1. HgAlSI (P3m1): DFT-LDA cell volume (4 atoms) 107.8 Å³, volume per atom 26.95 Å³
2. Na2Zn3Se4O12 (#15): r2SCAN+D4 cell volume (Z = 4) 1163 Å³, volume per atom 13.85 Å³
3. Sr2Pt4AlSi3 (P-4m2): DFT (r2SCAN) cell volume 185.8 Å³, number of formula units Z 1
4. CdZnO2 (#123): optB88-vdW cell volume 47.36 Å³, number of formula units Z 1
5. SrMg4S5 (R-3m): DFT (r2SCAN) cell volume (hexagonal axes) 582.6 Å³, number of formula units Z 3, volume per atom 19.42 Å³
6. CuAgRb2Te2 (#187): hybrid DFT (HSE06) cell volume (6 atoms) 200.6 Å³
7. Au5La (#216): vdW-DF3-opt1 cell volume (24 atoms) 481.2 Å³, volume per atom 20.05 Å³
8. Ca2ZnMn3Sn2O12 (P42/n): r2SCAN+U cell volume (40 atoms) 434.8 Å³, volume per atom 10.87 Å³
9. TaTiW2 (P4/mmm): PET-OMat-S (machine-learned potential) cell volume 66.37 Å³, number of atoms in the cell 4
10. NiCo5 (#189): DFT (r2SCAN) cell volume (6 atoms) 63.60 Å³, volume per atom 10.60 Å³
11. TmAg2Tl (Fm-3m): DFT (r2SCAN) cell volume (Z = 4) 333.6 Å³
12. lithium sodium sulfate (NaLiSO4) (#82): hybrid DFT (HSE06) cell volume 191.2 Å³, number of formula units Z 2
13. Al2Mo3V3C4 (#164): hybrid DFT (HSE06) cell volume 137.3 Å³, number of atoms in the cell 12
14. TcMg2O4 (#74): hybrid DFT (HSE06) cell volume (Z = 4) 308.0 Å³
15. CuBiS2 (#156): DFT (r2SCAN) cell volume 86.32 Å³, number of formula units Z 1
16. Os2CaB2 (#70): DFT (r2SCAN) cell volume (40 atoms) 588.0 Å³, volume per atom 14.70 Å³
17. lithium arsenide (Li3As) (#225): r2SCAN+D3(BJ) cell volume 221.6 Å³, number of formula units Z 4, volume per atom 13.85 Å³
18. MoNbSe4 (#187): r2SCAN+rVV10 cell volume (Z = 1) 128.7 Å³, volume per atom 21.45 Å³
19. Ni2Pd2PtFe3 (#38): EAM (force field) cell volume (16 atoms) 201.7 Å³
20. galena (lead sulfide): r2SCAN+rVV10 cell volume (Z = 4) 209.8 Å³, volume per atom 26.22 Å³
21. Co2MgSc3 (#123): DFT (r2SCAN) cell volume (6 atoms) 110.2 Å³
22. ordered In0.75Al0.25 (#65): DFT (r2SCAN) cell volume 191.8 Å³, number of atoms in the cell 8
23. SbSeCl (P21/m): SevenNet-0+D3(BJ) (machine-learned potential) cell volume 162.0 Å³, number of atoms in the cell 6, volume per atom 27.00 Å³
24. thallium chloride (TlCl) (#221): HSEsol cell volume (Z = 1) 54.20 Å³
25. BaSrAs (P21/m): r2SCAN+rVV10 cell volume 290.0 Å³, number of atoms in the cell 6
26. Fe6Co4NiPt (C2/m): PET-OMat-S (machine-learned potential) cell volume 287.5 Å³, number of formula units Z 2
27. Sr2ScNbO6 (Pmm2): DFT (PBE) cell volume 137.9 Å³, number of atoms in the cell 10
28. AuNiSr4 (#26): DFT (PBEsol) cell volume (12 atoms) 424.8 Å³
29. Pb4O7 (#227): DFT (r2SCAN) cell volume 1292 Å³, number of formula units Z 8
30. CrMgKF6 (#163): r2SCAN+U cell volume (Z = 2) 268.9 Å³
31. PtZrGe (#216): DFT (PBEsol) cell volume 230.7 Å³, number of formula units Z 4
32. RhAg5Br12 (#12): r2SCAN+rVV10 cell volume 947.9 Å³, number of formula units Z 2